{"formula": "CaMgSbH", "sg": "P6̄m2", "xc": "PET-MAD-S 1.6 (machine-learned potential)", "cell volume V [Å³]": 82.69, "number of atoms in the cell": 4}